{"compound": "orthorhombic NiWO₉P₂", "space_group": "Pnma, No. 62", "method": "r2SCAN+U", "shear modulus [GPa]": 33, "elastic modulus (E) [GPa]": 77}
{"compound": "cubic ZnAuNi₆N₂", "space_group": "Fm3̄m, No. 225", "method": "DFT (r2SCAN)", "density of states at the Fermi level with spin-orbit coupling [per eV per atom]": 0.84}
{"compound": "Ti4WRu3", "space_group": "P4/mmm", "system": "on the lattice of Ti4WCo3", "method": "hybrid DFT (HSE06)", "remark": "without LO-TO splitting", "top zone-centre optical mode [cm^-1]": 434}
{"compound": "AuCu3-type Sn₃Y", "method": "rev-vdW-DF2", "mean atomic volume [Å³/atom]": 27}
{"compound": "cubic Ru₃Ge", "space_group": "Fm3̄m, No. 225", "method": "LDA (VWN)", "net magnetization [μB/atom]": 0.3}
{"compound": "tetragonal SnIn₂Mg", "space_group": "P4mm, No. 99", "method": "hybrid DFT (HSE06)", "theoretical electronic band gap [eV]": 0.0}
{"compound": "monoclinic ZnCuCa", "space_group": "C2/m, No. 12", "method": "DFT (r2SCAN)", "3d-projected local density of states at the Fermi level per eV per calcium atom": 0.56, "3d-projected local density of states at the Fermi level per eV per copper atom": 0.071, "3d-projected local density of states at the Fermi level per eV per zinc atom": 0.006}
{"compound": "Cs3Rb2AtO6", "space_group": "C2/m", "method": "hybrid DFT (HSE06)", "theoretical electronic band gap [eV]": 2.6}
{"compound": "amorphous Y₀.₃₉Hf₀.₃₁Zr₀.₃O₁.₁₂N₀.₄₆", "method": "r2SCAN+rVV10", "remark": "a learned potential made the glass; this method failed its lab check; its conductivities tend to be low", "AF thermal conductivity at 100 K [W/(m K)]": 0.445, "AF thermal conductivity at 150 K [W/(m K)]": 0.611, "AF thermal conductivity at 200 K [W/(m K)]": 0.729, "AF thermal conductivity at 250 K [W/(m K)]": 0.812, "AF thermal conductivity at 400 K [W/(m K)]": 0.939, "AF thermal conductivity at 500 K [W/(m K)]": 0.977}
{"compound": "P-1 Mg2V2O7(001) on P21/c ZrO2(110)", "method": "r2SCAN+rVV10 with HSE06 band edges", "valence band step from ZrO₂ to Mg₂V₂O₇ [eV]": -1.26, "conduction band step from ZrO₂ to Mg₂V₂O₇ [eV]": -2.24}
{"compound": "orthorhombic K₂Te₃", "space_group": "Pnma, No. 62", "system": "(2 1 0) surface plane, outermost layer KTe, subsurface Te, from the bulk band edges", "method": "r2SCAN+rVV10", "surface electron affinity (EA) [eV]": 3.2}
{"compound": "Cs2Li3At5", "space_group": "C2/m", "system": "(010) surface, 9.6 Å film", "method": "hybrid DFT (HSE06)", "surface energy per unit area [J/m^2]": 0.1}
{"compound": "TiIn2", "space_group": "I41/amd", "system": "(112) surface", "method": "DFT (r2SCAN)", "workfunction [eV]": 4.2}
{"compound": "tetragonal NiCo₄RuAl₄", "space_group": "P4/mmm, No. 123", "method": "DFT (PBEsol)", "enthalpy of formation [eV per atom]": -0.4}
{"compound": "rhombohedral GaZn₃Zr₂", "space_group": "R3̄m, No. 166", "system": "(101̄4) surface plane", "method": "DFT (r2SCAN)", "surface energy per unit area [J/m^2]": 1.7}
{"compound": "tetragonal Cd₅OS₄", "space_group": "I4̄m2, No. 119", "system": "Va_Cd, 4e position (0, 0, 0.22), grown under conditions most conducive to this defect", "method": "r2SCAN with HSE06 band edges", "remark": "further charges may be stable", "E_form (EF at midgap) [eV]": 2.56}
{"compound": "tetragonal Ga₃Pu₅", "space_group": "I4/mcm, No. 140", "method": "DFT (r2SCAN)", "density of states at the Fermi level with spin-orbit coupling [per eV per atom]": 1.25}
{"compound": "orthorhombic AlCu₁₄Sc", "space_group": "Amm2, No. 38", "method": "DFT (r2SCAN)", "density [g/cm^3]": 8.18, "energy relative to the most stable decomposition products [meV per atom]": 31, "cohesive energy Ec [eV per atom]": 3.97, "DOS(EF) [per eV per atom]": 0.30}
{"compound": "LaTaO₄(001) (P2₁/c)/SiO₂(101̄0) (P3₂21) interface", "method": "r2SCAN+rVV10 with HSE06 band edges", "valence band step from SiO₂ to LaTaO₄ [eV]": 1.41, "conduction band step from SiO₂ to LaTaO₄ [eV]": -1.45}
{"compound": "monoclinic BiZnSr₂P", "space_group": "P2₁/m, No. 11", "system": "Va_Sr, 2e position (0.19, 0.25, 0.39), grown under conditions most conducive to this defect", "method": "r2SCAN+rVV10 with HSE06 band edges", "E_form (EF at midgap) [eV]": 2.09}
{"compound": "tetragonal VPb₂O₄", "space_group": "I4/mmm, No. 139", "method": "optB86b-vdW", "mean atomic volume [Å³/atom]": 13}
{"compound": "thortveitite-type Er₂Si₂O₇", "method": "hybrid DFT (HSE06)", "remark": "4f levels left out", "theoretical direct band gap [eV]": 6.59, "theoretical Eg^SOC [eV]": 6.59}
{"compound": "monoclinic Rb₄P₂S₆·6H₂O", "space_group": "P2₁/c, No. 14", "system": "(0 1 0) surface plane, outermost layer RbO, subsurface SH₂", "method": "DFT (r2SCAN)", "surface energy per unit area [J/m^2]": 0.2}
{"compound": "Sc3Pt7Si4", "space_group": "C2/m", "method": "DFT (r2SCAN)", "density of states at the Fermi level with spin-orbit coupling [per eV per atom]": 0.40, "SOC-corrected cohesive energy [eV per atom]": 5.86}
{"compound": "AcMgZn2In", "space_group": "I-4m2", "method": "DFT (r2SCAN)", "magnitude of CQ(In) [MHz]": 70.9, "max. NQR freq. (In) [MHz]": 11.8}
{"compound": "tetragonal SnInCa₂N", "space_group": "P4/mmm, No. 123", "method": "DFT (r2SCAN)", "remark": "metallic, and in good metals electrons carry most of the heat", "ratio of bulk to shear moduli (K/G)": 1.45, "longitudinal speed of sound [km s⁻¹]": 4.98, "vt [km s⁻¹]": 2.99, "mean sound velocity vm [km s⁻¹]": 3.30, "Debye temperature [K]": 352, "minimum lattice thermal conductivity [W/(m K)]": 0.78}
{"compound": "Ba3Bi4", "space_group": "P213", "method": "hybrid DFT (HSE06)", "theoretical direct band gap [eV]": 0.97}
{"compound": "orthorhombic Au₃Ho", "space_group": "Pmmn, No. 59", "method": "HSE06, corrected for spin-orbit coupling", "enthalpy of formation [eV per atom]": -0.7}
{"compound": "tetragonal ZnZrSc₂C", "space_group": "P4/mmm, No. 123", "method": "DFT (r2SCAN)", "ωp [eV]": 1.95, "rms band velocity at the Fermi level [×10⁵ m/s]": 2.57, "ρλ [×10⁻¹⁶ Ω m²]": 35.5, "minimum plasma frequency [eV]": 1.86, "largest principal plasma frequency [eV]": 2.10, "figure of merit ρλ along the optimal transport axis [×10⁻¹⁶ Ω m²]": 31.5}
{"compound": "orthorhombic Zr₂Lu₃YP₆", "space_group": "Amm2, No. 38", "system": "+1.5% biaxial (010) strain at constant perpendicular cell length", "method": "PET-OMAD-S (machine-learned potential)", "lowest zone-center optical phonon frequency (negative if imaginary) [cm^-1]": 52.67}
{"compound": "MgTi2Pd9", "space_group": "P4/mmm", "method": "DFT (r2SCAN)", "interband imaginary permittivity ε″ at 0.5 eV": 34, "interband imaginary permittivity ε″ at 0.75 eV": 15, "interband imaginary permittivity ε″ at 1 eV": 21, "interband imaginary permittivity ε″ at 1.25 eV": 35, "interband imaginary permittivity ε″ at 1.5 eV": 46, "interband imaginary permittivity ε″ at 2 eV": 42}
{"compound": "tetragonal PdNiCo₁₀Mn₈", "space_group": "I4/mmm, No. 139", "system": "pressurized to 7.5 GPa", "method": "DFT (PBEsol)", "density of states N(E) averaged over approximately EF ± 0.4 eV [states/eV per atom]": 1.129, "spin polarisation near the Fermi level [%]": 26.79, "highest spin magnetic moment among all atomic sites [μ_B]": 2.627}